Computed values

compound & space group & system & theory & remark & result & experiment \\
\hline
Y6S5 & C2/m & - & r2SCAN & - & superconducting pairing gap 0.035 meV; superconducting London penetration depth 82 nm; SC coherence length (ξ) 1700 nm; electronic specific heat coefficient γ including electron-phonon enhancement 15 mJ/(K² mol of formula units); total density of states at E_F (spin up + spin down) 0.42 per eV per atom; ħω_p 2.8 eV & - \\
olivine-type Ca2GeS4 & - & - & r²SCAN+rVV10 shifted to the HSE06 gap & - & refractive index in the long-wavelength limit 2.11; ion-clamped dielectric constant 4.45; index of refraction at 589 nm 2.18; optical birefringence (λ → ∞) 0.057; birefringence Δn at 589 nm 0.067; reciprocal dispersive power 21 & - \\
ScHf5Fe4 & P4/mmm, No. 123 & - & r2SCAN & - & 3d orbital population per Sc atom (occupied states) 1.8; Sc 3d-band center vs. E_F (occupied states) -1.13 eV; 5d orbital population per Hf atom (occupied states) 3.1; Hf 5d-band center vs. E_F (occupied states) -2.26 eV; 3d orbital population per Fe atom (occupied states) 6.9; Fe 3d-band center vs. E_F (occupied states) -1.72 eV & - \\
orthorhombic NiFe2O4(100) [spinel (110)]/cubic Cu3TaSe4(110) interface & - & - & r²SCAN+rVV10 with HSE06 band edges & - & hole barrier from NiFe2O4 into Cu3TaSe4 -1.06 eV; electron barrier from Cu3TaSe4 into NiFe2O4 -0.94 eV & - \\
BaMg2O3 & P-3m1 & - & r2SCAN & - & net magnetization 0.00 μ_B/atom & - \\
La5Cu2Zn & I4/mcm, No. 140 & - & r2SCAN & - & magnitude of C_Q(Zn) 8.13 MHz; highest ν_NQR(Zn) 2.44 MHz & - \\
MoTeS & P63mc & - & r²SCAN+rVV10 & - & E_hull 55 meV atom⁻¹; atomisation energy per atom 4.45 eV per atom; calculated density 6.63 g cm⁻³; formation energy with SOC -0.588 eV per atom & - \\
CoCu4Ag4 & I4/mmm, No. 139 & - & PBEsol & not the ground state & enthalpy of formation 0.22 eV per atom & - \\
CaBiInBr6 & P-31c, No. 163 & - & r²SCAN+rVV10 & - & enthalpy of formation -1.28 eV per atom & - \\
orthorhombic triiron boride & - & - & r2SCAN & - & 44 component of the elastic stiffness tensor in Voigt notation 82.7 GPa; 55 component of the elastic stiffness tensor in Voigt notation 107 GPa; 66 component of the elastic stiffness tensor in Voigt notation 169 GPa & - \\
Co2TeO3Cl2 & P2_1/m, No. 11 & sheet, 2L & HSE06 & - & computed E_gap 3.24 eV & - \\
Ca2Nb2O7 & Fd-3m & - & GW (G0W0@r²SCAN) & - & computed min. direct gap 3.62 eV; Z factor at the valence band edge 0.75; quasiparticle renormalization factor Z at the CBM 0.78; computed band gap with SOC 3.61 eV; computed E_g^dir (with SOC) 3.61 eV & Ca2Nb2O7 (phase not stated): band gap = 4.3 eV (powder) \\